Task: estimate the SevenNet-l3i5 (machine-learned potential) result for O4 Pt1 Ru1 [No. 65].
Answer: unit cell volume (Z = 2) 134.1 Å³ and volume per atom 11.17 Å³

Task: estimate the r2SCAN+rVV10 result for Au2 K1 Rb1 Te2 [No. 38].
Answer: unit cell volume 426.2 Å³, number of formula units Z 2 and volume per atom 35.52 Å³

Q: What does LDA give for Mo3 Ru2 W3 [No. 115]?
A: The unit cell volume is 118.6 Å³ and the number of formula units Z is 1.

Task: estimate the r2SCAN result for silicon(IV) sulfide [No. 115].
Answer: unit cell volume (Z = 1) 66.78 Å³